Computed values

Im-3m W(110) covered by I41/amd HfSiO4(101) by r2SCAN+rVV10 (remark: an idealized interface; this method failed its lab check) -> inverse interfacial capacitance density in the optical limit -0.5 m²/F, clamped-ion EOT penalty -0.2 Å